- TiAg (space group Pm-3m): r2SCAN-L (remark: another spin order may be lower) magnetic moment 1.06 μB/formula unit
- Br2HfMnO2 (space group #35): LDA+U magnetic moment 0.00 μB/formula unit
- barium magnesium tetrafluoride (BaMgF4) (space group #36): r2SCAN magnetic moment 0.00 μB/formula unit
- europium oxysulfate (Eu2O2(SO4)) (space group #15): r2SCANh magnetic moment 12.00 μB/formula unit
- B4Mn2Nb (space group #71): MS-B86bl magnetic moment 4.15 μB/formula unit
- orthorhombic magnesium germanium nitride: HSE06 magnetic moment 0.00 μB/formula unit
- Sr2IrRuFe2Pb4 (space group C222): LDA+SOC (remark: another spin order may be lower) magnetic moment 4.30 μB/formula unit
- F2H4Ni4O5 (space group #127): r2SCAN+U magnetic moment 0.00 μB/formula unit
- Sc4HgSi4 (space group Pmmn): r2SCAN magnetic moment 0.00 μB/formula unit
- NbMnSi (space group Pnma): r2SCAN magnetic moment 2.12 μB/formula unit
- NbSeBr (space group P-1): r2SCAN magnetic moment 0.00 μB/formula unit
- löllingite (iron diarsenide): r2SCAN+rVV10 magnetic moment 0.00 μB/formula unit